Crystal	Symmetry	Method	Result
MgPb3S2Se2	R3m	DFT (PBEsol)	unit-cell volume (hexagonal axes, Z = 3) 599.7 Å³; volume per atom 24.99 Å³
Cs3HICl	P21/m	r²SCAN+rVV10	unit-cell volume 486.8 Å³; number of atoms in the cell 12
SiPd	F-43m	r2SCAN meta-GGA	unit-cell volume (8 atoms) 158.5 Å³
SrAlGaPo4	I222	HSE06 hybrid DFT	unit-cell volume (14 atoms) 502.9 Å³
TiNiGe2Si2	C2	DFT (PBEsol)	unit-cell volume 169.1 Å³; number of atoms in the cell 12; volume per atom 14.09 Å³
MgZn3Te4	P3m1	DFT (PBEsol)	unit-cell volume 233.6 Å³; number of atoms in the cell 8
HfSnO4	Pmn21	r²SCAN+rVV10	unit-cell volume 146.5 Å³; number of formula units Z 2
Ta3Pb3Se4S2	P321	DFT (PBE)	unit-cell volume 288.9 Å³; number of formula units Z 1
TiFeNiAl	F-43m	r2SCAN meta-GGA	unit-cell volume (16 atoms) 199.0 Å³
CaMg2Sb2	P-3m1	r²SCAN+rVV10	unit-cell volume 140.5 Å³; number of atoms in the cell 5
Li2Sr3P2	R-3m	BEEF-vdW	unit-cell volume (hexagonal axes) 578.3 Å³; number of atoms in the cell 21
A15 Ti3Sb	-	r2SCAN meta-GGA	unit-cell volume (Z = 2) 140.7 Å³; volume per atom 17.59 Å³
Mg2PtCu	Fm-3m	r²SCAN+rVV10	unit-cell volume (16 atoms) 242.4 Å³; volume per atom 15.15 Å³
Sb2AsS2	C2/m	r²SCAN+D3(BJ)	unit-cell volume 488.8 Å³; number of atoms in the cell 20
Sc3Au3Sb4	I-43d	r²SCAN+rVV10	unit-cell volume (40 atoms) 882.0 Å³
ReWMoO9	P2/m	DFT (PBE)	unit-cell volume 182.5 Å³; number of atoms in the cell 12
Zn5S2Se2Te	R3m	DFT-LDA	unit-cell volume (hexagonal axes) 647.4 Å³; number of formula units Z 3
CoNi2Au3Sn6	C2/m	MACE-MPA-0 (machine-learned potential)	unit-cell volume 484.5 Å³; number of atoms in the cell 24
HfCu2Al	P63/mmc	r2SCAN meta-GGA	unit-cell volume (Z = 2) 119.6 Å³; volume per atom 14.95 Å³
TaO(AsO4)	Pnma	r2SCAN meta-GGA	unit-cell volume 441.6 Å³; number of formula units Z 4
TlBi2NiO6	R3	r²SCAN+U	unit-cell volume (hexagonal axes) 416.7 Å³; number of atoms in the cell 30
Cd2Zn6SeS5Te2	Cmm2	PET-OMAD-S (machine-learned potential)	unit-cell volume 735.8 Å³; number of formula units Z 2
RhIrGe2	Pmn21	DFT-LDA	unit-cell volume (Z = 2) 118.9 Å³
Li3NbS4	Pm-3m	r²SCAN+rVV10	unit-cell volume (Z = 1) 123.4 Å³; volume per atom 15.42 Å³